{"compound": "orthorhombic La2Au3Zn2", "space_group": "#63", "method": "r2SCAN", "colour CIELAB (L*)": 80, "colour CIELAB (a*)": 0.00, "colour CIELAB (b*)": 5, "colour CIELAB (C*)": 5}
{"compound": "orthorhombic Sc2PtAu", "space_group": "#38", "method": "r2SCAN", "colour CIELAB (L*)": 76, "colour CIELAB (a*)": 1, "colour CIELAB (b*)": 8, "colour CIELAB (C*)": 8}